Calculated properties

r2SCAN+U predicts that strontium pyroantimonate weberite has a shear modulus of elasticity of 89 GPa and a tensile modulus of 222 GPa.

hybrid DFT (HSE06) predicts that R-niobia in C2/m, #12 has a calculated band gap of 3.73 eV. As measured, Nb2O5 (phase not stated) has a band gap of 3.48 eV.

DFT (r2SCAN) gives AgP3O8 in C2/m, #12 a CBM effective mass of 0.56 mₑ.

r2SCAN+U predicts that CrPdF6 in P-1, #2 has a bandgap pressure coefficient αP of 2.8 meV/GPa, a calculated hydrostatic deformation potential of the gap (dE_g/dlnV) of -0.14 eV, a calculated derivative of the smallest direct gap with respect to ln V of -0.41 eV, a d ln μ/d ln V of the magnetic moment μ of 0.02 and a bulk modulus of 47.7 GPa.

DFT (r2SCAN) predicts that GaCuRu2Sc4 in R-3m, #166 has an orbital-resolved DOS at EF for Sc 3d (eV⁻¹ per Sc atom) of 0.46, an orbital-resolved DOS at EF for Ru 4d (eV⁻¹ per Ru atom) of 0.40, an orbital-resolved DOS at EF for Cu 3d (eV⁻¹ per Cu atom) of 0.19, an orbital-resolved DOS at EF for Ga 4s (eV⁻¹ per Ga atom) of 0.060 and an orbital-resolved DOS at EF for Ga 4p (eV⁻¹ per Ga atom) of 0.55.

DFT (r2SCAN) gives Rh2BaP2 in I4/mmm, #139 a specific heat capacity at 300 K of 0.295 J/(g K).

DFT (r2SCAN) gives Pd2BaF6 in I4/mmm, #139 a bulk modulus K of 76 GPa.

DFT (r2SCAN) predicts that Ni2PdAl3 in P4/mmm has a first-neighbor distance r(Ni–Al) of 2.49 Å and a first-neighbor distance r(Pd–Al) of 2.63 Å.

r2SCAN+U+rVV10 gives InCo2CsCl8 in R-3, #148 an ab-plane effective electron mass of 2.4 mₑ and an electron effective mass along c of 11 mₑ.

DFT (r2SCAN) predicts that PtHf3 in Cmcm, #63 (on the lattice of Hf3Co) has an average nearest-neighbor distance of 2.687 Å and a ⟨d⟩ from the Pt site to its 6 NNs of 2.695 Å.

r2SCAN+rVV10 predicts that C14H18CuN4O14 in P-1 has a formation enthalpy of -0.48 eV/atom.

Boltzmann equation in the hybrid HSE06, with Os's mass set to 55.8 gives Al3Os in P4_2/mnm, #136 (temperature: 300, mass of: Os, mass: 55.8) an off-diagonal share of the phonon thermal conductivity at 300 K in an HSE06 BTE calculation with the mass of one atomic species changed of 2.71 %, a Γ_4ph/Γ_total of heat-carrying modes (300 K, BTE, HSE06, modified mass for one element) of 3.8 %, a κL-weighted median phonon MFP at 300 K (HSE06 BTE, one element's atomic mass modified) of 79.4 nm, a κ_lat(300 K) along the a axis from the BTE with HSE06 force constants and mass substitution on one element of 12.11 W/mK, a b-axis lattice thermal conductivity κ_lat at 300 K with mass substitution on one element (HSE06, phonon BTE) of 12.11 W/mK and a HSE06 phonon thermal conductivity in the c direction at 300 K from the Boltzmann transport equation with the mass of one atomic species changed of 9.98 W/mK.

hybrid DFT (HSE06) gives TlFr5F6 in C2/m, #12 a calculated band gap of 5.95 eV.

DFT (r2SCAN) gives La2Cu4AgGa3 in P-4m2 a ħω_p of 4.02 eV, a root-mean-square Fermi velocity of 4.62 ×10⁵ m/s, a product of resistivity and mean free path of 15.3 ×10⁻¹⁶ Ω m², a minimum unscreened plasma frequency of 3.21 eV, a largest intraband plasma frequency of 4.37 eV and a ρ0λ along the best axis of 12.8 ×10⁻¹⁶ Ω m².

DFT (r2SCAN) predicts that Nb6PtSb in Pm-3 has a bulk modulus of 183 GPa.

DFT (r2SCAN) gives Zr2IrZn in Amm2 an orbital-resolved DOS at EF for Zr 4d (eV⁻¹ per Zr atom) of 0.84, an orbital-resolved DOS at EF for Ir 5d (eV⁻¹ per Ir atom) of 0.22 and an orbital-resolved DOS at EF for Zn 3d (eV⁻¹ per Zn atom) of 0.020.